Calculated properties

Q: What does DFT (r2SCAN) give for Nb2AuSn (I4/mmm)?
A: The shear modulus is 59.4 GPa, the Young's modulus is 160 GPa, the Poisson ratio is 0.34, the density is 11.4 g/cm³, the hydrostatic bulk modulus is 172 GPa and the universal anisotropy index is 4.4.

Task: estimate the r²SCAN+rVV10 result for ZrSnSe3S (Pmn21).
Answer: shear modulus 17.0 GPa, Young's modulus 43.0 GPa, Poisson ratio 0.26, density 5.15 g/cm³, hydrostatic bulk modulus 24.5 GPa and universal anisotropy index 3.5